DFT results

CdGa4As4S (11-20) (R3m), CdGa4As4S termination above CdGa4As4S, from the bulk band edges | HSE06 | surface ionization potential (IP): 5.35 eV
TaNb4Si3 (I4/mcm) | r2SCAN | interband imaginary permittivity ε″ at 0.5 eV: 77 | interband imaginary permittivity ε″ at 0.75 eV: 53 | interband imaginary permittivity ε″ at 1 eV: 41 | interband imaginary permittivity ε″ at 1.25 eV: 32 | interband imaginary permittivity ε″ at 1.5 eV: 30 | interband imaginary permittivity ε″ at 2 eV: 23
CsTmCoS3 (Cmcm), at 600 K | r2SCAN+rVV10 | Λ_median of heat-carrying phonons: 7.9 nm | median phonon group velocity (heat-carrying modes): 1.7 km s⁻¹ | median phonon scattering time for heat-carrying modes: 4.9 ps
amorphous Ge50Sb10Sn5Te35 | r2SCAN with HSE06's shift (remark: a learned potential made the glass) | refractive index at a wavelength of 1550 nm: 5.135
CuNbO3F (P-1), O 1s XPS peak | HSE06 | electron binding energy with the valence band edge E_v taken as zero: 526.81 eV
LiGaBr4 (P2_1/c) | r2SCAN+rVV10 | volume: 27.9 Å^3/atom
Fr2TlYBr6 (Fm-3m) | HSE06 | calculated VBM–CBM gap: 4.42 eV
Ba2GaSnP (P2_1/m), absolute temperature 600 K | r2SCAN+rVV10 | median group velocity of heat-carrying phonons along the direction of highest thermal conductivity: 1.4 km s⁻¹ | median τ of heat-carrying phonons along the κ_max direction: 6.3 ps
CdZnSn2As4 (I-4), at 1.5 GPa | r2SCAN | lowest zone-center optical phonon frequency (negative if imaginary): 51.29 cm-1
NiSi on BP(001) | r2SCAN with HSE06 band edges (remark: this method failed a lab check: a barrier's change between two contacts on one III–V crystal; this method failed a lab check: a barrier's change between two nitrides or other such compounds on Si or Ge) | electron barrier height: 1.36 eV | hole barrier height: 0.58 eV
YRuAl (Pnma) | r2SCAN | unscreened free-carrier plasma energy ħω_p: 2.85 eV | minimum principal-axis bare plasma energy ħω_p,min: 2.42 eV | first (lowest) plasmon energy: 15.17 eV | LSPR quality factor −ε′/ε″ (λ = 633 nm): 0.27 | solar absorptance of an opaque sample: 37 % | visible transmittance T_vis at a film thickness of 10 nm: 17 %
Zn2SnSeS3 (Cm) | LDA | calculated VBM–CBM gap: 1.22 eV
MnGaSi (I4/mmm) | r2SCAN | avg. Im ε_inter for λ from 800 to 2500 nm: 13
Ti2Nb3N5 (P-6m2) | PBEsol | lowest zone-center optical phonon frequency (negative if imaginary): 109.6 cm-1
α-Tb2S3, Hf replacing Tb (Hf_Tb), 4c site at fractional coordinates (0.01, 0.25, 0.19), growth optimized for forming this defect | r2SCAN with HSE06 band edges | formation energy for E_F in the middle of the band gap: -0.68 eV
CsK2In3Br6 (C2/m) | r2SCAN+rVV10 | electron effective mass at 17° from the normal to the bc plane: 0.46 m0 | electron effective mass at 17° from the c axis: 0.61 m0 | m_e* along b: 0.98 m0
Ca2MgO3 (P-3m1), neutral Ca vacancy, Ca-rich | r2SCAN | energy of formation with atoms fixed at their unrelaxed positions: 10.17 eV
KTlFe2Br8 (P-1) | r2SCAN+U+rVV10 shifted to the HSE06 gap | energy at which direct absorption first reaches 1 per micrometre: 3.02 eV | calculated absorption edge offset above E_g: 0.07 eV | energy at which direct absorption first reaches 10 per micrometre: 3.15 eV | direct-transition absorption coefficient α(589 nm): 0.00 per μm | ideal solar cell efficiency for a 0.5 μm thick absorber with direct absorption only: 4.4 %
ZnInAlTe2Se2 (P1) | r2SCAN+rVV10 and r2SCAN (remark: signs depend on the cell's orientation) | piezoelectric stress coefficient e11: 0.04 C/m² | piezoelectric stress coefficient e12: 0.02 C/m² | piezoelectric stress coefficient e13: 0.00 C/m² | piezoelectric stress coefficient e14: -0.11 C/m² | piezoelectric stress coefficient e15: 0.02 C/m² | piezoelectric stress coefficient e16: 0.00 C/m²
NbNi3Se4 (P-43m) | vdW-DF2 (remark: doubtful: the moment doesn't fit the electron count, so bands are partly filled on this k-mesh) | highest spin magnetic moment among all atomic sites: 0.404 μB
ordered MgSe0.25Te0.75 (Pm) | PET-OMat-S (machine-learned potential) | volume: 32.5 Å^3/atom
NiPd14Zn (Amm2) | r2SCAN | NN Ni–Pd separation: 2.62 Å | NN Pd–Zn separation: 2.65 Å | shortest Pd–Pd distance: 2.71 Å
Mg2Ge2PN3 (C2) | LDA (remark: doubtful: it includes the strain energy of another functional's geometry) | formation energy: -0.67 eV/atom
RhAgRu6 (P2/m) | MACE-MPA-0 (machine-learned potential) | formation energy: 0.24 eV/atom